Calculated properties

We ran r²SCAN on Al2SrO4 (space group P21) and found that its bulk-to-shear modulus ratio is 1.77, its speed of longitudinal sound waves is 6.53 km s⁻¹, its transverse speed of sound is 3.70 km s⁻¹, its average acoustic velocity is 4.12 km s⁻¹, its characteristic Debye temperature Θ is 513 K and its minimum lattice thermal conductivity κ_min is 1.4 W m-1 K-1.
When Zn8Fe4Sc (space group I4/mmm) is calculated with r²SCAN, the ρλ product along the least favorable axis is 18.8 ×10⁻¹⁶ Ω m².
We ran r2SCAN shifted to the HSE06 gap on elpasolite-type N2H8NaGaF6 and found that its static index of refraction (electronic only) is 1.42, its ion-clamped dielectric constant is 2.03, its real part of the complex refractive index at 589 nm is 1.43, its Abbe number is 100, its energy at which direct absorption first reaches 1 per micrometre is 8.74 eV and its theoretical blueshift of the absorption onset from the bandgap is 0.30 eV.
When C12H16FeN2O8 (space group P-1) is calculated with r2SCAN+rVV10, the magnetic moment is 0.10 Bohr magnetons per atom.
We ran r²SCAN on Au4La3Sr3 (space group Amm2) and found that its Re εr at 633 nm wavelength is -9.0 and its ε2 at 633 nm is 13.
We ran r²SCAN on Cr2FeSe4 (space group C2/m) and found that its magnetic moment is 0.00 Bohr magnetons per atom.
We ran r²SCAN on AgLaTe (space group P4/nmm) (+1.5% uniaxial strain along [100], other dimensions held) (remark: without LO-TO splitting) and found that its maximum zone-center phonon frequency (no LO-TO splitting) is 134 1/cm.
When chalcopyrite GaCuSe2 (at 4 GPa) is calculated with HSE, the theoretical smallest direct gap is 1.577 eV. When GaCuSe2 (chalcopyrite, I-42d) at ambient pressure is measured, the band gap is 1.73 eV (low temperature).
When AgBa2Sb (space group Fm-3m) is calculated with r2SCAN+rVV10 shifted to the HSE06 gap, the static index of refraction (electronic only) is 4.58, the ion-clamped dielectric constant is 21.0, the real part of the complex refractive index at 589 nm is 2.95, the energy at which direct absorption first reaches 1 per micrometre is 0.90 eV, the theoretical blueshift of the absorption onset from the bandgap is 0.42 eV and the energy at which direct absorption first reaches 10 per micrometre is 0.92 eV.
We ran r²SCAN on Al3NiSc3Ge2 (space group P-62m) and found that its shear modulus μ is 78.1 GPa, its Young modulus is 189 GPa, its Poisson coefficient is 0.21, its ρ_calc is 4.60 g/cm3, its bulk modulus −V(∂P/∂V) is 108 GPa and its universal elastic anisotropy index is 0.25.
We ran r²SCAN on Al3RhPt2 (space group P4/mmm) and found that its enthalpy of formation is -1.05 eV atom⁻¹.
When Au2CuV (space group P4/mmm) is calculated with r²SCAN, the modulus of the V atomic spin moment with SO coupling is 2.00 μB.
When C11H8F7N2O3PS (space group Pc) is calculated with r2SCAN+rVV10, the 2p orbital population per O atom (occupied states) is 4.8, the centre of gravity of the occupied O 2p states with respect to the top of the valence band is -2.31 eV, the 2p orbital population per N atom (occupied states) is 3.2, the centre of gravity of the occupied N 2p states with respect to the top of the valence band is -6.16 eV, the 3p orbital population per S atom (occupied states) is 1.4 and the centre of gravity of the occupied S 3p states with respect to the top of the valence band is -5.61 eV.
We ran HSE06+BSE on MgLa2ZrO6 (space group R-3) (+1.5% biaxial strain in the (0001) plane) (remark: doubtful) and found that its lowest direct exciton binding energy is 0.668 eV and its spectral position of the lowest-energy bright exciton is 5.250 eV.
We ran r²SCAN on Ga4In2P3As3 (space group P1) and found that its length of lattice vector a is 4.013 Å, its b-axis length is 6.634 Å and its c lattice constant is 10.68 Å.
We ran r²SCAN on Cr5Nb3 (space group Cmmm) (on the lattice of V3Cr5) and found that its mean density of states in a window of roughly ±0.2 eV centred on EF is 0.596 states/eV per atom.